Compound & Space group & Case & Functional & Result \\
\hline
Sr6Mg3ZnCu2 & Cmmm & - & DFT-PBEsol & electronic density of states near the Fermi level (within about 0.4 eV) 0.805 states/eV per atom; Voigt–Reuss–Hill shear modulus 16.06 GPa; E$_{VRH}$ 39.90 GPa; highest zone-center phonon frequency of the computed cell 169.6 cm⁻¹; formation energy referenced to the P4/mmm phases of Sr$_2$MgZn and Sr$_2$MgCu 3.102 meV per atom; ν$_H$ 0.242 \\
Sn$_2$Co$_3$Zr$_2$ & R3m & recoil-free γ-ray resonance absorption by tin-119 & DFT (r2SCAN) & average Mössbauer isomer shift (IS) referenced to CaSnO$_3$ or SnO$_2$ 1.39 mm/s \\
PuCrPbO$_6$ & P-31c & - & r2SCAN+U & convex hull distance ΔE$_{hull}$ 248 meV per atom; density 7.66 g/cm3 \\
Sn$_2$CoFeLa$_6$ & I4mm & uniaxial strain ∥ [100]: -3% & DFT-PBEsol & c-axis lattice parameter 10.51 angstrom; density 7.150 g/cm3; mean nearest-neighbor separation 2.761 angstrom; min. Co–1NN distance 2.581 angstrom; longest Co–neighbour distance in the first coordination sphere 2.635 angstrom; strain averaged over the two transverse directions 0.839 % \\
ordered SbSeBr$_{0.5}$Cl$_{0.5}$ & Cm & - & rVV10 & bulk modulus B 27 GPa \\
Pt$_{15}$Pd$_4$Rh & P4/mmm & - & DFT (r2SCAN) & magnetic moment on the rhodium atom 1.14 Bohr magnetons \\
LaFeNi & Imma & - & DFT (r2SCAN) & electronic density of states at the Fermi level N(E$_F$) 0.76 per eV per atom \\
Mo$_3$S$_5$Se & R3 & in the Zr$_3$S$_5$Se lattice & PBEsol+DMFT & largest paramagnetic-state d-shell local moment at long times 0.080 Bohr magnetons; largest unscreened (instantaneous) d-shell local moment 1.712 Bohr magnetons \\